Simulation summary

r²SCAN+U predicts that GeV$_{2}$O$_{4}$F$_{2}$ in Pnma has a largest local spin moment inside an integration sphere of 1.50 μ_B and a stabilization energy of the best altermagnetic state over the best competing magnetic state of -4.0 meV per magnetic atom. r²SCAN+rVV10 predicts that UH2Br in R-3m has a largest local spin moment inside an integration sphere of 2.15 μ_B. r²SCAN gives Ba$_{3}$AgSi$_{2}$O$_{8}$ in C2/m a largest local spin moment inside an integration sphere of 0.43 μ_B. r²SCAN+U gives CuMgPdF6 in P42nm a largest local spin moment inside an integration sphere of 1.40 μ_B, an average spin splitting in the highest 1 eV of occupied states of 0.073 eV, a mean spin splitting ⟨ΔE$_{s}$⟩ of the empty bands (lowest 1 eV) of 0.063 eV and a stabilization energy of the best altermagnetic state over the best competing magnetic state of 0.1 meV per magnetic atom. r²SCAN predicts that Ba$_{2}$PaAmO$_{6}$ in R-3m has a largest local spin moment inside an integration sphere of 5.32 μ_B. r²SCAN+rVV10 predicts that Ag$_{2}$OsCl$_{6}$ in R-3 has a largest local spin moment inside an integration sphere of 1.11 μ_B. r²SCAN+U+rVV10 predicts that NiSeO$_{2}$ in C2 has a largest local spin moment inside an integration sphere of 1.58 μ_B. r²SCAN predicts that CaCoIn$_{4}$ in Cmcm has a largest local spin moment inside an integration sphere of 1.44 μ_B. r²SCAN predicts that ZrTiSb in I4/mmm has a largest local spin moment inside an integration sphere of 0.55 μ_B. r²SCAN+U predicts that NiGaTeO$_{6}$ in P-31c has a largest local spin moment inside an integration sphere of 1.77 μ_B and a stabilization energy of the best altermagnetic state over the best competing magnetic state of -96 meV per magnetic atom.